First-principles data

1. Ir₁₁Zn₆B₆ (Pmmm, #47): r2SCAN meta-GGA volume-normalised absorption cross-section of a small spherical particle in water over 400–700 nm 14 μm²/μm³, volume-normalised absorption cross-section of a small spherical particle in water over 700–1350 nm 5.0 μm²/μm³
2. BaPt₂SnSb (P4/nmm, #129): r2SCAN meta-GGA volume-normalised absorption cross-section of a small spherical particle in water over 400–700 nm 26 μm²/μm³, volume-normalised absorption cross-section of a small spherical particle in water over 700–1350 nm 7.0 μm²/μm³
3. Ca₂Pt₄GaSi₃ (P-4m2, #115): r2SCAN meta-GGA volume-normalised absorption cross-section of a small spherical particle in water over 400–700 nm 27 μm²/μm³, volume-normalised absorption cross-section of a small spherical particle in water over 700–1350 nm 4.9 μm²/μm³
4. BaAgBi₂ (P4/nmm, #129): r²SCAN+rVV10 volume-normalised absorption cross-section of a small spherical particle in water over 400–700 nm 22 μm²/μm³, volume-normalised absorption cross-section of a small spherical particle in water over 700–1350 nm 7.2 μm²/μm³
5. SrCaSn3 (Cmcm): r2SCAN meta-GGA volume-normalised absorption cross-section of a small spherical particle in water over 400–700 nm 12 μm²/μm³, volume-normalised absorption cross-section of a small spherical particle in water over 700–1350 nm 8.3 μm²/μm³
6. AuRuTe₄ (P2/m, #10): r²SCAN+rVV10 volume-normalised absorption cross-section of a small spherical particle in water over 400–700 nm 14 μm²/μm³, volume-normalised absorption cross-section of a small spherical particle in water over 700–1350 nm 4.0 μm²/μm³
7. Ca₂Al₅ (C2/m, #12): r2SCAN meta-GGA volume-normalised absorption cross-section of a small spherical particle in water over 400–700 nm 10 μm²/μm³, volume-normalised absorption cross-section of a small spherical particle in water over 700–1350 nm 4.1 μm²/μm³
8. VCo₇ (P-6m2, #187): r2SCAN meta-GGA volume-normalised absorption cross-section of a small spherical particle in water over 400–700 nm 8.1 μm²/μm³, volume-normalised absorption cross-section of a small spherical particle in water over 700–1350 nm 2.9 μm²/μm³
9. Y₆InAl₅ (Immm, #71): r2SCAN meta-GGA volume-normalised absorption cross-section of a small spherical particle in water over 400–700 nm 12 μm²/μm³, volume-normalised absorption cross-section of a small spherical particle in water over 700–1350 nm 2.8 μm²/μm³
10. LiRh₂Si₂ (P4/mbm, #127): r2SCAN meta-GGA volume-normalised absorption cross-section of a small spherical particle in water over 400–700 nm 14 μm²/μm³, volume-normalised absorption cross-section of a small spherical particle in water over 700–1350 nm 8.1 μm²/μm³
11. LaPt2In (Amm2): r2SCAN meta-GGA volume-normalised absorption cross-section of a small spherical particle in water over 400–700 nm 14 μm²/μm³, volume-normalised absorption cross-section of a small spherical particle in water over 700–1350 nm 4.8 μm²/μm³
12. BiSb2Te4 (R-3m): r²SCAN+rVV10 volume-normalised absorption cross-section of a small spherical particle in water over 400–700 nm 7.2 μm²/μm³, volume-normalised absorption cross-section of a small spherical particle in water over 700–1350 nm 2.4 μm²/μm³